Calculations on Ni9BaAs5 (space group P63/mmc, No. 194) with r2SCAN yield a width of hyperbolic range of 0.00 eV and a mean interband ε2 from 800 to 2500 nm of 28.
Calculations on Zn4Ti3Sc (space group Im-3m, No. 229) with PBEsol yield a net magnetic moment of 0.0 μB/atom.